Calculated properties

crystal; space group; method; result
InZnPdY; F-43m; r²SCAN; "colour CIELAB (L*) 81; colour CIELAB (a*) 5; colour CIELAB (b*) 23; colour CIELAB (C*) 23"
Zn5Mg4Sc; P4/mmm; r²SCAN; "colour CIELAB (L*) 88; colour CIELAB (a*) 1; colour CIELAB (b*) 3; colour CIELAB (C*) 3"
AuIrNb6; Pm-3; r²SCAN; "colour CIELAB (L*) 85; colour CIELAB (a*) 1; colour CIELAB (b*) -1; colour CIELAB (C*) 1"
InCuPd6; P4/mmm; r²SCAN; "colour CIELAB (L*) 84; colour CIELAB (a*) -1; colour CIELAB (b*) 5; colour CIELAB (C*) 5"
Ir2NiZr; P4/mmm; r²SCAN; "colour CIELAB (L*) 79; colour CIELAB (a*) 1; colour CIELAB (b*) -6; colour CIELAB (C*) 6"
SnPd5Mg2Si2; P4/mbm; r²SCAN; "colour CIELAB (L*) 81; colour CIELAB (a*) 1; colour CIELAB (b*) 10; colour CIELAB (C*) 10"
GaRh2Y; Fm-3m; r²SCAN; "colour CIELAB (L*) 71; colour CIELAB (a*) 6; colour CIELAB (b*) -6; colour CIELAB (C*) 8"
LaScSn; P4/nmm; r²SCAN; "colour CIELAB (L*) 75; colour CIELAB (a*) -2; colour CIELAB (b*) 3; colour CIELAB (C*) 4"
AlGa5Ag6; C2/m; r²SCAN; "colour CIELAB (L*) 92; colour CIELAB (a*) -1; colour CIELAB (b*) 0.00; colour CIELAB (C*) 1"
LaMg4Ag; P-62m; r²SCAN; "colour CIELAB (L*) 85; colour CIELAB (a*) -1; colour CIELAB (b*) 8; colour CIELAB (C*) 8"
LaNi3Rh2; Cmmm; r²SCAN; "colour CIELAB (L*) 85; colour CIELAB (a*) 0.00; colour CIELAB (b*) 5; colour CIELAB (C*) 5"
In4Rh3; R-3m; r²SCAN; "colour CIELAB (L*) 78; colour CIELAB (a*) 2; colour CIELAB (b*) 13; colour CIELAB (C*) 13"
Sn4Ag3MgCa2; P-4m2; r²SCAN; "colour CIELAB (L*) 75; colour CIELAB (a*) 5; colour CIELAB (b*) -3; colour CIELAB (C*) 6"
Cu3Hf5; P4/mmm; r²SCAN; "colour CIELAB (L*) 77; colour CIELAB (a*) -4; colour CIELAB (b*) -2; colour CIELAB (C*) 5"
Sr4N2Br; R-3m; r2SCAN+rVV10; "colour CIELAB (L*) 51; colour CIELAB (a*) -2; colour CIELAB (b*) -8; colour CIELAB (C*) 8"
SnAlTi6; P-6m2; r²SCAN; "colour CIELAB (L*) 79; colour CIELAB (a*) 0.00; colour CIELAB (b*) 4; colour CIELAB (C*) 4"
Ti7ZrN8; Fm-3m; r²SCAN; "colour CIELAB (L*) 88; colour CIELAB (a*) -5; colour CIELAB (b*) 53; colour CIELAB (C*) 53"
Nb2Fe3Ni; P63/mmc; r²SCAN; "colour CIELAB (L*) 84; colour CIELAB (a*) 0.00; colour CIELAB (b*) 1; colour CIELAB (C*) 1"
ZnY2Se; Cmcm; r²SCAN; "colour CIELAB (L*) 72; colour CIELAB (a*) 8; colour CIELAB (b*) 24; colour CIELAB (C*) 25"
SnFeMn2N; P4/mmm; r²SCAN; "colour CIELAB (L*) 76; colour CIELAB (a*) 1; colour CIELAB (b*) 3; colour CIELAB (C*) 3"
Ba4Pd2Pt; I-42d; r²SCAN; "colour CIELAB (L*) 65; colour CIELAB (a*) 9; colour CIELAB (b*) -9; colour CIELAB (C*) 12"
Y3Mg3Ir2Pd; P-62m; r²SCAN; "colour CIELAB (L*) 80; colour CIELAB (b*) 0.00"
EuPd3B; Pm-3m; r²SCAN; "colour CIELAB (L*) 78; colour CIELAB (a*) -10; colour CIELAB (b*) 9; colour CIELAB (C*) 14"
Ga4Cu4Sr; I4/m; r²SCAN; "colour CIELAB (L*) 84; colour CIELAB (a*) -2; colour CIELAB (b*) 1; colour CIELAB (C*) 2"